| Formula | Symmetry | Functional | Result |
|---|---|---|---|
| scheelite hafnium germanate | - | r²SCAN | unit cell volume (24 atoms) 247.9 Å³ |
| InNi2Ti2P | R3m | r²SCAN | unit cell volume (hexagonal axes) 276.9 Å³; number of atoms in the cell 18 |
| AgUF6 | Ia-3 | r2SCAN+U | unit cell volume (Z = 8) 1007 Å³ |
| Cu2In4Ni | I4/mmm | r²SCAN | unit cell volume 250.6 Å³; number of formula units Z 2 |